First-principles data

Compound  Space group  Method  Remark  Result
trigonal Tl$_3$HoAs$_2$O$_6$  No. 164  r²SCAN  4f levels left out  energy above the convex hull 14 meV per atom; mass per unit volume 7.73 g/cm3; formation energy E$_f$ calculated with spin–orbit coupling (SOC) -1.674 eV/atom
trigonal CsKPuCl$_6$  No. 163  r2SCAN+rVV10  -  energy above the convex hull 62 meV per atom; cohesion energy 3.72 eV/atom; mass per unit volume 3.12 g/cm3; formation energy E$_f$ calculated with spin–orbit coupling (SOC) -2.260 eV/atom